Simulation summary

| Compound | Space group | Theory | Vibrational free energy at 50 K [meV per atom] | Vibrational free energy at 100 K [meV per atom] | Vibrational free energy at 200 K [meV per atom] | Vibrational free energy at 298 K [meV per atom] | Vibrational free energy at 600 K [meV per atom] | Vibrational free energy at 1000 K [meV per atom] |
|---|---|---|---|---|---|---|---|---|
| Co3B7O13I | R3c | r2SCAN+U | 113 | 112 | 107 | 97 | 39 | -85 |
| Sr2Ca2Sb2O | I4/mmm | r2SCAN+rVV10 | 29 | 24 | 3 | -29 | -170 | -417 |
| α-lead(II) oxide | No. 129 | r2SCAN+rVV10 | 40 | 35 | 15 | -14 | -145 | -376 |
| vacancy-ordered double perovskite cesium hexabromostannate | - | r2SCAN+rVV10 | 15 | 6 | -27 | -73 | -256 | -560 |
| potassium copper vanadium sulfide K<sub>2</sub>CuVS<sub>4</sub> | No. 70 | r2SCAN+rVV10 | 37 | 33 | 14 | -15 | -145 | -376 |
| ordered Sn<sub>0.25</sub>Ge<sub>0.5</sub>Si<sub>0.25</sub> | No. 122 | r2SCAN | 38 | 34 | 17 | -10 | -136 | -360 |
| A-type lanthana | - | r2SCAN | 47 | 44 | 30 | 7 | -103 | -306 |
| CaAu<sub>2</sub> intermetallic | No. 74 | r2SCAN | 16 | 8 | -24 | -68 | -247 | -545 |